Compound & Case & Theory & Remark & (0/−) thermodynamic transition level above the valence band edge [eV] & (−/2−) thermodynamic transition level above the valence band edge [eV] & (2−/3−) thermodynamic transition level above the valence band edge [eV] & (−/3−) thermodynamic transition level above the valence band edge [eV] \\
\hline
O$_{0.6667}$Hf$_{0.3333}$ glass & substitutional Au on the Hf site, site average & r²SCAN & the same calculation in HSE06 failed its lab check; a learned potential made the glass & 0.33 & 2.20 & 1.89 & 2.04 \\